Calculated properties

formula	symmetry	case	functional	remark	result	expt.
Ca₂TiO₄	Pnma	substitutional samarium on the calcium site, multiplicity 4, Wyckoff letter c, fractional position 0.22, 0.25, 0.49	r²SCAN with HSE06 band edges	further charges may be stable; 4f levels left out	charge-state transition level (+1/0) referenced to the VBM 4.45 eV; donor ionization energy (+1/0) 1.38 eV	-
ZrO2-terminated cubic perovskite-type BaZrO₃ (001)/Sb (0001) interface	-	-	r²SCAN+rVV10	this method failed a lab check: a work of adhesion's change between two substrates	work of separation 0.40 J/m2; work of adhesion (lesser of the work of separation and twice the metal surface energy) 0.40 J/m2	-
GaSb/In₀.₀₆₂₅Ga₀.₉₃₇₅As₀.₃₁₂₅Sb₀.₆₈₇₅ heterostructure, strained to InAs (001)	-	-	HSE06 with spin–orbit coupling	-	ΔE_c (In₀.₀₆₂₅Ga₀.₉₃₇₅As₀.₃₁₂₅Sb₀.₆₈₇₅ relative to GaSb) -0.331 eV; ΔE_v (GaSb relative to In₀.₀₆₂₅Ga₀.₉₃₇₅As₀.₃₁₂₅Sb₀.₆₈₇₅) 0.062 eV; theoretical E_g(GaSb) 0.610 eV; theoretical E_g(In₀.₀₆₂₅Ga₀.₉₃₇₅As₀.₃₁₂₅Sb₀.₆₈₇₅) 0.341 eV	-
GdCl₃ (gadolinium chloride)	P6₃/m	-	DFT (r2SCAN)	-	magnetic moment 1.75 Bohr magnetons per atom	saturation moment per atom = 1.75 μB